Simulation summary

Formula, Space group, Theory, Remark, Magnetic moment [μB/formula unit]
monoclinic gallium molybdenum oxide GaMoO3, "C2/c, #15", r2SCAN+U, -, 0.00
rhombohedral zinc molybdenum nitride Zn3Mo2N4, "R-3m, #166", r2SCAN, -, 0.00
rhombohedral LaB2C, "R-3m, #166", r2SCAN, -, 0.00
tetragonal barium strontium manganese arsenide BaSrMn4As4, "P4/mmm, #123", r2SCAN, -, 0.00
SrGaS3, Cmmm, r2SCAN, -, 0.00
monoclinic ZnPS3, "C2/m, #12", r2SCAN+D4, -, 0.00
tetragonal titanium vanadium oxide TiVO4, "I41md, #109", PBEsol, -, 1.00
trigonal potassium palladium carbide K2PdC2, "P-3m1, #164", r2SCAN+rVV10, -, 0.00
rhombohedral intermetallic GdNi3, "R-3m, #166", PBE, -, 6.78
trigonal CaBe2SiO5, "P31c, #159", r2SCAN, -, 0.00
rhombohedral AuBiPo2, "R-3m, #166", r2SCAN+rVV10, -, 0.00
tetragonal intermetallic CeRhPd6, "P4/mmm, #123", r2SCAN, the magnetic order is undecided, 0.97
monoclinic silver copper tin sulfide AgCuSnS3, "Cc, #9", r2SCAN, -, 0.00
monoclinic boron carbide, "Cm, #8", r2SCAN, -, 0.00
Mg8Ti3TaCO7N4, P63mc, r2SCAN, -, 0.00
tetragonal strontium mercury chloride SrHgCl4, "I41/a, #88", r2SCAN+rVV10, -, 0.00
rhombohedral SbTiO3, "R3m, #160", PBEsol, another spin order may be lower, 0.86
tetragonal BaMnPBi, "I4/mmm, #139", LDA, -, 0.00
monoclinic Pb8RhTi15O39F, "Cm, #8", r2SCANh, -, 0.00
orthorhombic TaBSe, "Cmcm, #63", r2SCAN, -, 0.00
FeB-type HfSi, Pnma, r2SCAN, -, 0.00
triclinic Li2Zn(CO3)2, "P1, #1", HSE06, -, 0.00
rhombohedral Cr4Te5Se3, "R3, #146", HSE06, another spin order may be lower, 10.73
V2CP MAX phase, -, PBEsol, -, 0.00